Y2ScAuC (P4/mmm) was studied in DFT (r2SCAN), where its shear modulus equals 52.4 GPa, its elastic modulus equals 132 GPa, its Poisson ratio (ν) equals 0.26, its ρ equals 6.81 g/cm3, its bulk modulus B equals 92.7 GPa and its universal anisotropy equals 0.15.
trigonal Y2O2S was studied in DFT (r2SCAN), where its shear modulus equals 70.7 GPa, its elastic modulus equals 179 GPa, its Poisson ratio (ν) equals 0.26, its ρ equals 4.89 g/cm3, its bulk modulus B equals 126 GPa and its universal anisotropy equals 0.12. In the lab, it shows a density of 4.86 g/cm³.
Within r²SCAN+rVV10, Tl2CdBr8 (C2/m) is found to have a shear modulus of 8 GPa and an elastic modulus of 20 GPa.
r-BN (R3m) was studied in r²SCAN+D4, where its shear modulus equals 101 GPa and its elastic modulus equals 244 GPa. In experiments on BN (cubic, F-43m), the shear modulus is 409 GPa (isotropic average). In experiments on BN (hexagonal, P63/mmc), the Young's modulus is 85.5 GPa (ceramic, 298 K, hot-pressed, parallel to pressing direction).